Within GGA-PBEsol, Ni₃Ta₂ in P4/nmm, tetragonal is found to have a unit cell volume of 132.9 Å³ and a number of atoms in the cell of 10.
AcAg₂Ge₂ in I4/mmm, tetragonal was studied in r²SCAN, where its cell volume (Z = 2) equals 220.3 Å³.